## rock-salt magnesium oxide, ε_[001] = -0.8%, uniaxial
rigid-ion Morse (force field) results
E_strained − E_unstrained: 0.473 meV per atom
uniaxial stress σ (positive in tension): -2.016 GPa